DFT results

Formula & Symmetry & Method & Theoretical lowest direct bandgap [eV] \\
\hline
CoCN2 & P63/mmc & HSE06 & 3.20 \\